Calculated properties

According to r2SCAN, the Na₂BiNbO₆(101̄1) surface (R3, No. 146) (remark: perhaps lowered by a distortion) has a surface energy per unit area of 0.8 J m-2. At the PBEsol level, WCo2Ni (I4/mmm) (remark: without LO-TO splitting) shows a highest phonon wavenumber at q = 0 (without LO–TO splitting) of 255 cm⁻¹. At the HSE06 level, Ti2Ru3Sb2 (R3m) shows a calculated band gap of 1.1 eV. According to LDA, Pb₂NbIrO₆ (Fm3̄m, No. 225) has an effective mass of electrons of 0.26 m_e. At the r2SCAN level, Fe₃ZnAl₄ (P4/mmm, No. 123) shows a ρλ figure of merit along the worst transport axis of 17.8 ×10⁻¹⁶ Ω m² and a current spin polarisation P of -25 %. At the r2SCAN level, Ba2PtIn (Amm2) shows a ρλ figure of merit along the worst transport axis of 60.8 ×10⁻¹⁶ Ω m². At the r2SCAN level, Fe₃PdPt₂ (Imma, No. 74) shows a DOS at the Fermi level (SOC included) of 0.63 per eV per atom. At the PET-OMAD-S (machine-learned potential) level, Y₂ZrScP₂ (Immm, No. 71) (biaxial ε∥ = +1.6%, (001) plane) shows a minimum optical phonon frequency ω_min at the Γ point (imaginary modes negative) of 127.4 cm⁻¹. At the r2SCAN+rVV10 level, the NaScS₂(112̄0) surface (R3̄m, No. 166) (7.4-Å-thick slab) shows a surface ionisation energy of 5.4 eV. According to r2SCAN, Ba₂CdB₆O₁₂ (R3̄, No. 148) (absolute temperature 300 K) has a cubic anharmonic force as a percentage of the harmonic force at classical thermal displacements of 13. At the r2SCAN level, La2Mo2Ge2C (C2/m) shows an absolute value of the nuclear quadrupole coupling constant of molybdenum of 4.66 MHz, a highest-frequency Mo NQR line of 1.32 MHz, a main component Vzz of the EFG tensor at Ge of 10.5 ×10²¹ V/m², a Ge-site field-gradient asymmetry parameter of 0.01, an absolute value of the nuclear quadrupole coupling constant of germanium of 49.7 MHz and a highest-frequency Ge NQR line of 8.29 MHz. At the r2SCAN+rVV10 level, NaAcPo2 (R-3m) (at 300 K) shows a κL ∥ a (within one 100 nm grain) of 1.3 W m⁻¹ K⁻¹, a single-grain lattice thermal conductivity κl (b axis, 100 nm grain) of 1.3 W m⁻¹ K⁻¹ and a lattice thermal conductivity along the c axis within a single 100 nm grain of 0.56 W m⁻¹ K⁻¹. According to r2SCAN, ScZrRuAl (P4mm, No. 99) has an average partial charge on scandium by Bader partitioning of 1.46 e, an average partial charge on zirconium by Bader partitioning of 1.26 e, an average partial charge on ruthenium by Bader partitioning of -1.78 e and an average partial charge on aluminum by Bader partitioning of -0.94 e. According to r2SCAN, Ruddlesden–Popper NaPrTiO₄ has a mn* parallel to the (001) plane of 0.61 m_e. At the r2SCAN level, La₃RhIn₃Pb₂ (P6̄2m, No. 189) shows a DOS at the Fermi level (SOC included) of 0.48 per eV per atom. At the a learned potential level, glassy 84.4SiO₂–15.6Sc₂O₃ (mol%) shows a mass density of 2.531 g/cm^3, a number density of 69.872 atoms/nm³ and an average cation coordination number of 4.373. According to PET-OMAD-S (machine-learned potential), CaMg₂WO₆ (R3, No. 146) has an atomic volume of 11 Å³ per atom. According to r2SCAN, TeI₂ (tellurium diiodide) (Pnnm, No. 58) has a calculated band gap of 0.6 eV. At the r2SCAN level, La₂CF (R3m, No. 160) shows an average atomic basin volume of lanthanum from Bader analysis of 23.3 Å^3, an average atomic basin volume of carbon from Bader analysis of 17.4 Å^3 and an average atomic basin volume of fluorine from Bader analysis of 15.6 Å^3. According to HSE06, Bi₂Sn₃Se₆ (R3̄m, No. 166) has a calculated band gap of 0.4 eV. At the r2SCAN with hybrid band edges level, the amorphous Nb₀.₉Zr₀.₁O₂.₄₅/1L-WSe₂ insulator-semiconductor interface (remark: a learned potential made the glass; this method failed its lab check) shows a valence-band offset (semiconductor minus the insulator) of 4.029 eV. At the r2SCAN level, La₄AgSn₈ (Pmm2, No. 25) shows a plasma frequency of 3.35 eV, an rms band velocity at the Fermi level of 5.27 ×10⁵ m/s, an electrical resistivity times electron MFP of 27.4 ×10⁻¹⁶ Ω m², a min. plasma freq. of 1.25 eV, a maximum Drude plasma frequency of 4.32 eV and a resistivity–mean free path product along the best axis of 16.8 ×10⁻¹⁶ Ω m². At the r2SCAN level, YRh₃Si₇ (R3̄c, No. 167) shows a bulk elastic modulus of 167 GPa. According to r2SCAN, CaFe2Si2 (I4/mmm) has a plasma frequency of 2.09 eV, an rms band velocity at the Fermi level of 2.71 ×10⁵ m/s, an electrical resistivity times electron MFP of 32.2 ×10⁻¹⁶ Ω m², a min. plasma freq. of 1.74 eV, a maximum Drude plasma frequency of 2.24 eV and a resistivity–mean free path product along the best axis of 28.2 ×10⁻¹⁶ Ω m².